compound & space group & theory & density of states within about 0.4 eV of the Fermi level [states/eV per atom] \\
\hline
CoPt₄Ni₃Si₈ & Pm, No. 6 & r²SCAN+rVV10 & 0.242 \\
Sc5Si3 & P63/mcm & HSEsol & 0.427 \\